According to HSE06, trigonal MgBe<sub>2</sub>P<sub>2</sub> (P-3m1, No. 164) has an electronic dielectric constant of 8.55, a refractive index of 2.92, a Δn of 0.037, a reflectance in the transparent region below the gap of 0.240 and an electronic polarizability α<sub>e</sub> of 12.2 Å³ per formula unit. At the PBEsol level, tetragonal RuPt (1 1 0) (P4/nmm, No. 129) (5.7 Å film) shows an electron work function of 5.3 eV.